DFT (LDA) run on monoclinic titanium iron sulfide Ti2Fe3S4 [Cm] (remark: doubtful: it includes the strain energy of another functional's geometry) finished: energy of mixing from Ti5S4 and Fe5S4 in the I4/m structure = -28.47 meV/atom